First-principles data

With r²SCAN, we obtain for LiLa2RuO6 in P21/c a cell volume of 245.4 Å³ and a number of atoms in the cell of 20. Calculations on ordered Si0.5Ge0.25Sn0.25 in P-4m2 with PET-MAD-S 1.6 (machine-learned potential) yield a cell volume (4 atoms) of 97.29 Å³. With HSE, we obtain for Ru5Nb3Ti2 in P4/mmm a cell volume of 149.7 Å³ and a number of formula units Z of 1. Calculations on AuYCaGe in F-43m with PET-OMAD-S (machine-learned potential) yield a cell volume (16 atoms) of 358.1 Å³ and a volume per atom of 22.38 Å³. With GGA-PBE, we obtain for A-type La2O3 a cell volume of 83.75 Å³ and a number of formula units Z of 1. Calculations on In2ZnTe2Se2 in C2 with r2SCAN+rVV10 yield a cell volume of 423.1 Å³ and a number of formula units Z of 2. With r²SCAN, we obtain for YC2 in C2/c a cell volume (12 atoms) of 169.1 Å³ and a volume per atom of 14.09 Å³. Calculations on SrBeAsH in P3m1 with r²SCAN yield a cell volume (4 atoms) of 65.59 Å³ and a volume per atom of 16.40 Å³. With r2SCAN+U, we obtain for UFr3F7 in Cm a cell volume of 553.3 Å³ and a number of atoms in the cell of 22. With r²SCAN, we obtain for ordered LaRh2Ga1.5Al0.5 in P-4m2 a cell volume (10 atoms) of 188.1 Å³. With r²SCAN, we obtain for ZnCeAsO in P4/nmm a cell volume (Z = 2) of 148.2 Å³. Calculations on ordered ZrGe0.5Si0.5O4 in Imm2 with MACE-MPA-0 (machine-learned potential) yield a cell volume of 267.0 Å³ and a number of atoms in the cell of 24. With GGA-PBEsol, we obtain for MnCoAl2 in I4/mmm a cell volume (Z = 2) of 96.40 Å³. Calculations on Zn6As3Br2Cl in Pbam with r2SCAN+rVV10 yield a cell volume (Z = 4) of 1126 Å³ and a volume per atom of 23.46 Å³. Calculations on Cu2AgAsSe2S2 in Fmm2 with r²SCAN yield a cell volume of 672.6 Å³, a number of formula units Z of 4 and a volume per atom of 21.02 Å³. Calculations on K2RbBiCl6 in Fm-3m with GGA-PBEsol yield a cell volume (Z = 4) of 1476 Å³.